DFT results

## cubic Be13Tm (space group Fm-3c)
r2SCAN results
Tm 5d electron count per atom (filled states): 2.0
EF-referenced center of mass of the occupied Tm 5d partial DOS: -2.59 eV

## hexagonal Cd3Na5F12 (space group P-62m)
r2SCAN results
cadmium site moment: 0.07 μ_B

## orthorhombic Ca2KBr5 (space group Immm)
r2SCAN+rVV10 results
E above hull: 50 meV/atom
cohesive energy per atom: 3.79 eV per atom
density: 3.51 g cm⁻³

## hexagonal Sn2InAu2Si3 (space group P6_3/mmc)
r2SCAN results
density: 8.28 g cm⁻³
energy above the convex hull of competing phases: 290 meV/atom
cohesive energy per atom: 3.54 eV per atom
D(EF): 0.39 per eV per atom

## orthorhombic Pt2Ir2Ba4C3N (space group Fmmm)
PBEsol results
remark: doubtful: two programs disagree under PBEsol
E_f: -0.23 eV per atom

## tetragonal MnOF (space group P4_12_12)
r2SCAN+U results
phonon band centre: 336 cm^-1
TD derived from the average phonon frequency: 645 K
width of the largest phonon bandgap: 19 cm^-1
ZPE: 62.6 meV/atom
constant-volume specific heat (Cv, 298 K): 0.658 J g⁻¹ K⁻¹

## Nb2V2W3 (space group C2/m)
r2SCAN results
spectral extent of optical hyperbolicity: 0.00 eV
average interband ε₂ between 800 and 2500 nm: 46

## orthorhombic MnCu2GeTe2S2 (space group Fmm2)
r2SCAN results
Ge 4p electron count per atom (filled states): 2.3
Te 5s electron count per atom (filled states): 1.8
centre of gravity of the occupied Te 5s states with respect to the top of the valence band: -11.71 eV
Te 5p electron count per atom (filled states): 4.6
centre of gravity of the occupied Te 5p states with respect to the top of the valence band: -3.22 eV
S 3p electron count per atom (filled states): 4.8

## melt-quenched amorphous Ge29Sb12Se37S22 (at.%)
r2SCAN results
remark: a learned potential made the glass
DC dielectric constant: 15.837

## C14H26CoO20S2 (space group P-1)
HSE06 results
largest absolute integrated magnetization in any Co atomic sphere: 2.67 μ_B

## orthorhombic PdSmSi (space group Pnma)
r2SCAN results
ε″ (interband, 0.5 eV): 37
ε″ (interband, 0.75 eV): 21
ε″ (interband, 1 eV): 16
ε″ (interband, 1.25 eV): 20
ε″ (interband, 1.5 eV): 20
ε″ (interband, 2 eV): 13

## orthorhombic CoFe3 (space group Pmma)
r2SCAN results
intraband plasma frequency: 6.13 eV
root-mean-square Fermi velocity: 7.17 ×10⁵ m/s
product of electrical resistivity ρ and carrier mean free path λ: 11.0 ×10⁻¹⁶ Ω m²
ħω_p,min: 6.00 eV
highest plasma frequency ωp in any direction: 6.31 eV
ρλ product along the best axis: 9.77 ×10⁻¹⁶ Ω m²

## tetragonal Pd2Pt2Co (space group I4/mmm)
PBEsol results
DOS within ~0.2 eV of EF: 1.289 states/eV per atom
spin polarization near EF: -18.78 %
VRH shear modulus G: 91.52 GPa
modulus of elasticity (Hill average): 243.3 GPa
single-crystal elastic constant C11: 414.0 GPa
single-crystal elastic constant C12: 126.2 GPa

## triclinic C32H37BrO5 (space group P1)
r2SCAN+rVV10 results
average net Bader charge per C atom: 0.14 e
average net Bader charge per H atom: 0.03 e
average net Bader charge per O atom: -1.15 e
average net Bader charge per Br atom: -0.08 e

## orthorhombic Al4AuY (space group Cmcm)
r2SCAN results
ε″ (interband, 0.5 eV): 63
ε″ (interband, 0.75 eV): 58
ε″ (interband, 1 eV): 50
ε″ (interband, 1.25 eV): 41
ε″ (interband, 1.5 eV): 31
ε″ (interband, 2 eV): 31

## orthorhombic ordered InP0.4As0.2Sb0.4 (space group Imm2), (100) slab, 6.5 Å thick
HISS results
CBM depth below vacuum: 4.36 eV